crystal & space group & method & result \\
\hline
monoclinic Cu₂HgS₂ & C2/m & r²SCAN+rVV10 & volume of the conventional unit cell 197.8 Å³; number of atoms in the cell 10 \\
tetragonal HgZn₄Te₅ & I4̄m2 & DFT-r2SCAN & volume of the conventional unit cell 597.2 Å³; number of formula units Z 2; volume per atom 29.86 Å³ \\